First-principles data

At the r2SCAN level, rhombohedral Sc₃Ni₈Sn (space group No. 160) (remark: metallic, and in good metals electrons carry most of the heat) shows a B/G of 2.50, a longitudinal sound velocity vL of 5.72 km s⁻¹, a transverse speed of sound of 2.92 km s⁻¹, an average sound velocity of 3.27 km s⁻¹, a Debye temperature θD of 410 K and a glass limit of κ_lat of 1.1 W/(m K).

According to r2SCAN, tetragonal DyRh₂Ge₂ (space group No. 139) (remark: metallic, and in good metals electrons carry most of the heat) has a B/G of 2.06, a longitudinal sound velocity vL of 4.97 km s⁻¹, a transverse speed of sound of 2.70 km s⁻¹, an average sound velocity of 3.01 km s⁻¹, a Debye temperature θD of 346 K and a glass limit of κ_lat of 0.86 W/(m K).